DFT results

orthorhombic As1 Eu1 Li1 (Pnma) / r2SCAN / average atomic basin volume of lithium from Bader analysis: 3.7 Å³ / average atomic basin volume of europium from Bader analysis: 21.9 Å³ / average atomic basin volume of arsenic from Bader analysis: 40.1 Å³
trigonal BaSb$_{2}$O$_{6}$ (barium metaantimonate) (P$\bar{3}$1m), Sb vacancy (VSb) / HSE06 / (0/−1) level relative to the valence band maximum: 2.65 eV / (0/−1) level's depth below the conduction band minimum: 2.18 eV / (−1/−3) level relative to the valence band maximum: 3.60 eV / (−1/−3) level's depth below the conduction band minimum: 1.23 eV / (−3/−4) level relative to the valence band maximum: 4.55 eV / (−3/−4) level's depth below the conduction band minimum: 0.28 eV
trigonal Sb$_{2}$Te(0001) deposited on γ-Bi$_{2}$MoO$_{6}$(100) / r²SCAN+rVV10 / shortest distance across the interface: 2.08 Å / interface dipole: -0.490 eV
monoclinic Cr1 Rb3 Se6 Y2 (C2/m) / r²SCAN+rVV10 / distance to the convex hull: 43 meV per atom / E$_{coh}$: 4.28 eV per atom / theoretical density: 4.69 g cm⁻³